{"compound": "Pb2SnTiO6", "space_group": "P4mm", "method": "PBE", "remark": "doubtful: it includes the strain energy of another functional's geometry", "relative energy vs. the Pmm2 polymorph [meV atom⁻¹]": -10.71}
{"compound": "Ta2O5", "space_group": "I4/mmm", "method": "PBE", "relative energy vs. the Pmm2 polymorph [meV atom⁻¹]": 66.11}